Simulation summary

[r2SCAN] InTiNb2O6 (P63/mcm): mass density = 6.08 g/cm³, ΔE vs. competing phases = 226 meV atom⁻¹, cohesive energy (E_coh) = 6.15 eV per atom, DOS at the Fermi level = 0.30 per eV per atom
[r2SCAN+U+rVV10] triclinic Cu5CdSi8O20(OH)4 (P1): mass density = 3.78 g/cm³, ΔE vs. competing phases = 24 meV atom⁻¹
[r2SCAN+U] triclinic Bi4Cu3V2O14 (P-1): mass density = 7.25 g/cm³, ΔE vs. competing phases = -4 meV atom⁻¹
[r2SCAN+rVV10] Al0.59Sr0.29Hf0.12Ox glass (remark: a learned potential made the glass): ρ = 4.39 g/cm³
[r2SCAN] orthorhombic AlBN2 (Pna21): mass density = 3.43 g/cm³, ΔE vs. competing phases = 237 meV atom⁻¹, cohesive energy (E_coh) = 6.11 eV per atom
[r2SCAN+U] monoclinic Ag2Cu2F7 (Cm): mass density = 5.25 g/cm³
[r2SCAN+U] rhombohedral Fe2ScTiO6 (R3): mass density = 4.66 g/cm³
[r2SCAN+rVV10] monoclinic SnO2(N2O4) (P21): mass density = 3.53 g/cm³, ΔE vs. competing phases = 58 meV atom⁻¹, cohesive energy (E_coh) = 4.10 eV per atom
[r2SCAN+rVV10] monoclinic GaAl5Se6 (C2/m): mass density = 3.76 g/cm³, ΔE vs. competing phases = 30 meV atom⁻¹, cohesive energy (E_coh) = 3.96 eV per atom
[r2SCAN] ZrNbSn (I4/mmm): mass density = 7.89 g/cm³, ΔE vs. competing phases = -10 meV atom⁻¹, cohesive energy (E_coh) = 5.59 eV per atom, DOS at the Fermi level = 0.50 per eV per atom
[r2SCAN+D4] monoclinic LaBiOS2 (C2/m): mass density = 6.21 g/cm³, ΔE vs. competing phases = 16 meV atom⁻¹
[r2SCAN] V2Fe4GeSi (P4/mmm): mass density = 7.68 g/cm³, ΔE vs. competing phases = 36 meV atom⁻¹, cohesive energy (E_coh) = 4.82 eV per atom, DOS at the Fermi level = 0.35 per eV per atom
[r2SCAN+rVV10] amorphous Zn68In32 oxide (remark: a learned potential made the glass): ρ = 6.11 g/cm³
[r2SCAN+rVV10] trigonal GaNbWS5 (P3): mass density = 5.29 g/cm³, ΔE vs. competing phases = 88 meV atom⁻¹, cohesive energy (E_coh) = 5.13 eV per atom, DOS at the Fermi level = 0.19 per eV per atom
[r2SCAN] orthorhombic KYb2F7 (Cmmm): mass density = 5.29 g/cm³
[r2SCAN] rhombohedral NbMo2C2 (R-3m): mass density = 8.55 g/cm³, ΔE vs. competing phases = 66 meV atom⁻¹, cohesive energy (E_coh) = 6.86 eV per atom, DOS at the Fermi level = 0.48 per eV per atom
[r2SCAN+D3(BJ)] cubic TeSe2 (Pa-3): mass density = 5.929 g/cm³, ⟨dNN⟩ = 2.797 Å, unit-cell parameter a = 6.839 Å, closest interatomic contact involving tellurium = 2.797 Å
[r2SCAN] LaMgTl (P-62m): mass density = 7.10 g/cm³, ΔE vs. competing phases = -58 meV atom⁻¹, cohesive energy (E_coh) = 3.06 eV per atom, DOS at the Fermi level = 0.08 per eV per atom
[r2SCAN] monoclinic calcium selenate (C2/c): mass density = 4.60 g/cm³, cohesive energy (E_coh) = 4.16 eV per atom [observed: CaSeO4 (tetragonal, I41/a): density = 3.93 g/cm³]
[r2SCAN] GaMoO4 (C2/m): mass density = 5.11 g/cm³, cohesive energy (E_coh) = 5.32 eV per atom
[r2SCAN+rVV10] orthorhombic Ba5P4 (Cmce): mass density = 4.63 g/cm³, ΔE vs. competing phases = -19 meV atom⁻¹, cohesive energy (E_coh) = 4.10 eV per atom
[r2SCAN] Sc8InS4 (I4/m): mass density = 3.72 g/cm³, ΔE vs. competing phases = 81 meV atom⁻¹, cohesive energy (E_coh) = 4.92 eV per atom, DOS at the Fermi level = 0.38 per eV per atom
[r2SCAN+rVV10] Al0.62Hf0.24Mg0.14Ox glass (remark: a learned potential made the glass): ρ = 5.06 g/cm³
[PBEsol] cubic Na3Al2V3O12 (Ia-3d): mass density = 3.49 g/cm³, ΔE vs. competing phases = -14 meV atom⁻¹
[r2SCAN] trigonal Be2AlO2N (P3m1): mass density = 3.40 g/cm³, ΔE vs. competing phases = 89 meV atom⁻¹, cohesive energy (E_coh) = 6.05 eV per atom
[r2SCAN] orthorhombic Sr5VSb4 (Cmc21): mass density = 4.25 g/cm³, ΔE vs. competing phases = 170 meV atom⁻¹, cohesive energy (E_coh) = 3.34 eV per atom, DOS at the Fermi level = 0.05 per eV per atom
[r2SCAN+rVV10] rhombohedral Pb3SnTe4 (R-3m): mass density = 7.73 g/cm³, ΔE vs. competing phases = 3 meV atom⁻¹, cohesive energy (E_coh) = 3.28 eV per atom
[r2SCAN+rVV10] In0.31Sn0.31Si0.28Mg0.1Ox glass (remark: a learned potential made the glass): ρ = 5.230 g/cm³, Young modulus = 95.293 GPa, ⟨CN_cation⟩ = 5.164, average bond distance = 1.997 Å, energy of formation from the elements = -2.195 eV per atom
[r2SCAN] tetragonal Mg4RhCu (I422): mass density = 4.07 g/cm³, ΔE vs. competing phases = -14 meV atom⁻¹, cohesive energy (E_coh) = 2.98 eV per atom, DOS at the Fermi level = 0.19 per eV per atom
[r2SCAN] FeGa (P6/mmm): mass density = 6.98 g/cm³, ΔE vs. competing phases = -4 meV atom⁻¹, cohesive energy (E_coh) = 3.87 eV per atom, DOS at the Fermi level = 0.22 per eV per atom
[r2SCAN] V (P4132), no spin: mass density = 6.18 g/cm³, cohesive energy (E_coh) = 4.51 eV per atom, DOS at the Fermi level = 1.166 per eV per atom [observed: V (Im-3m): density = 6.1 g/cm³ (293 K), cohesive energy = 514.2 kJ/mol]
[r2SCAN] cubic Ba2ZrGeO6 (Fm-3m): mass density = 6.700 g/cm³, ⟨dNN⟩ = 2.140 Å, unit-cell parameter a = 8.092 Å, average nearest-neighbor distance at the 6-coordinate Ge site = 1.938 Å